{"formula": "Fe2CrGa", "sg": "F-43m", "xc": "r²SCAN", "energy above hull [meV/atom]": 111, "cohesive energy [eV/atom]": 3.91, "states at Fermi level [per eV per atom]": 0.80, "unenhanced Sommerfeld coefficient [mJ/(mol K²)]": 7.52, "density [g/cm³]": 7.65}
{"formula": "PtNi8Y3", "sg": "R3m", "xc": "r²SCAN", "energy above hull [meV/atom]": 93, "cohesive energy [eV/atom]": 5.00, "states at Fermi level [per eV per atom]": 0.66, "unenhanced Sommerfeld coefficient [mJ/(mol K²)]": 18.7, "density [g/cm³]": 8.99, "formation energy with spin-orbit coupling [eV/atom]": -0.393}
{"formula": "GaZn3Ca2Ge4", "sg": "P-4m2", "xc": "r²SCAN", "energy above hull [meV/atom]": 59, "cohesive energy [eV/atom]": 3.03, "states at Fermi level [per eV per atom]": 0.15, "unenhanced Sommerfeld coefficient [mJ/(mol K²)]": 3.6, "density [g/cm³]": 5.39}
{"formula": "YbBaPBr", "sg": "R3m", "xc": "r²SCAN+rVV10", "energy above hull [meV/atom]": 94, "cohesive energy [eV/atom]": 4.15, "states at Fermi level [per eV per atom]": 0.79, "unenhanced Sommerfeld coefficient [mJ/(mol K²)]": 7.48, "density [g/cm³]": 5.81, "formation energy with spin-orbit coupling [eV/atom]": -1.769}